Simulation summary

With r2SCAN, we obtain for monoclinic Sc3AsTe2 (space group C2/c) a bulk modulus of 72 GPa.
With HSE06, we obtain for trigonal SiS2 (space group P-3c1) a calculated minimum vertical gap between the valence and conduction bands of 2.38 eV.
Calculations on tetragonal MnFe4SiB2 (space group I4/mcm) with r2SCAN yield a bulk modulus of 205 GPa.
With r2SCAN+rVV10, we obtain for the (100) surface of Ag2HgGeSe2S2 (space group C2) a surface energy γ of 0.38 J m⁻².
With PBEsol, we obtain for tetragonal Rh2PdSb (space group I4/mmm) a bulk modulus of 217 GPa.
Calculations on tetragonal Mg3Pt12Zn (space group P4/mmm) with r2SCAN yield an elastic modulus c11 of 283 GPa, an elastic modulus c12 of 174 GPa, an elastic modulus c13 of 176 GPa, an elastic modulus c33 of 286 GPa, an elastic modulus c44 of 110 GPa and an elastic modulus c66 of 109 GPa.
Calculations on AgSbAsO6 (space group C2/c) with r2SCAN yield a conduction-band density-of-states effective mass of 6.3 m_0, an effective DOS Nc (T = 300 K) of 3.9e+20 cm^-3, an E(next same-spin CB) − E(lowest CB) of 2.07 eV, a hole eff. mass of 1.5 m_0, a mh* (DOS) of 3.2 m_0 and a Nv at 300 K of 1.5e+20 cm^-3.
With r2SCAN with HSE06 band edges, we obtain for Sc substituting for Mg (ScMg) in orthorhombic Cs4Mg3H10 (space group Cmce) (Wyckoff site 8f, x = 0, y = 0.12, z = 0.84, chemical potentials fixed by the decomposition phases) (remark: further charges may be stable) a formation energy at the VBM for charge state +1 of -1.76 eV, a formation energy at the VBM for charge state 0 of 1.17 eV, a formation energy at the VBM for charge state -1 of 5.37 eV and a formation energy at the VBM for charge state -2 of 10.26 eV.
With r2SCAN+U, we obtain for trigonal Ba3MnFe2O8 (space group P-3m1) a net spin moment of 0.00 μB/atom.
Calculations on monoclinic N2S3Cl2 (space group P2_1) with r2SCAN+rVV10 yield a convex hull distance ΔE_hull of 297 meV per atom, a cohesion energy of 2.93 eV/atom and a volumetric mass density of 2.21 g/cm^3.
With MACE-MPA-0 (machine-learned potential), we obtain for tetragonal SrScPd2Al (space group I-4m2) a second-order elastic constant C44 of 25.92 GPa, a νH of 0.315, a polycrystalline P-wave velocity of 4.010 km s⁻¹, a transverse wave speed cT in a polycrystalline solid of 2.084 km s⁻¹ and a ΘD (elastic) of 247.6 K.
Calculations on trigonal MgCd2S3 (space group P-3m1) ((0001) in-plane biaxial strain of +4.5%, no out-of-plane cell relaxation) with PBEsol yield a lowest optical phonon frequency at Γ (imaginary shown as negative) of 24.82 cm^-1, a direction-averaged optical dielectric constant of 8.098 and a long-wavelength refractive index n∞ averaged over polarisation directions of 2.846.
Calculations on Ti5Ni3 (space group I4/mcm) with r2SCAN yield a calculated energy gap of 0.00 eV.
Calculations on o-Zr3N4 with HSE06 yield an enthalpy of formation of -1.69 eV/atom.
Calculations on trigonal Rh2Pt (space group P-3m1) with r2SCAN yield a DOS(EF) of 1.50 per eV per atom.
Calculations on monoclinic Ca8Mg2Ir (space group C2/m) with r2SCAN yield a bulk modulus of 24 GPa.
With r2SCAN, we obtain for amorphous Si56B44 oxide (remark: a learned potential made the glass) a low-frequency dielectric constant of 3.721.
Calculations on glassy B–Al–O (22.4 at.% B, 17.6 at.% Al and 60 at.% O) with r2SCAN+rVV10 (remark: a learned potential made the glass) yield a gravimetric density of 2.421 g/cm^3, an elastic modulus (E) of 77.674 GPa, a mean cation coordination number of 3.688, a mean bond distance of 1.599 Å and a formation energy per atom (E_form) of -2.802 eV/atom.
With GFN1-xTB (tight binding), we obtain for trigonal GeSiC (space group P-3m1) ((0001) in-plane biaxial strain of -3.6%, no out-of-plane cell relaxation) an electronic density of states near the Fermi level (within about 0.2 eV) of 0.254 states/eV per atom, an E_strain of 42.84 meV per atom and an average in-plane stress (tensile positive) of -9.636 GPa.
Calculations on Cu3CrS4 (space group I-42m) with r2SCAN yield an imaginary part of the dielectric constant due to interband transitions at 0.5 eV of 21, an imaginary part of the dielectric constant due to interband transitions at 0.75 eV of 11, an imaginary part of the dielectric constant due to interband transitions at 1 eV of 16, an imaginary part of the dielectric constant due to interband transitions at 1.25 eV of 18, an imaginary part of the dielectric constant due to interband transitions at 1.5 eV of 14 and an imaginary part of the dielectric constant due to interband transitions at 2 eV of 7.7.
With r2SCAN, we obtain for hexagonal Mn2IrN (space group P-6m2) a total DOS at the Fermi energy calculated with SOC of 0.49 per eV per atom and a cohesive energy with SOC of 4.80 eV/atom.
Calculations on tetragonal Zr2Pt9Sn (space group P4/mmm) with r2SCAN yield an average imaginary part of the interband relative permittivity (800–2500 nm) of 26.
Calculations on orthorhombic YScZr2N4 (space group Imma) with r2SCAN yield a volume per atom of 12.5 Å^3/atom.
With r2SCAN with HSE06 band edges, we obtain for a native Mg interstitial (Mg_i) in trirutile-type Bi2MgO6 (at the chemical potentials of the host's decomposition phases) (remark: further charges may be stable) a formation energy with the Fermi level at midgap of -1.07 eV.